Simulation summary

1. gamma-Ti3O5 (space group C2/c), F substituting for O (site 1 of 3), 1 in 20: SevenNet-0 (machine-learned potential) energy of substitution 0.41 eV
2. ZrSrGe2O7 (space group C2): r2SCAN Eg (r2SCAN, no SOC) 4.67 eV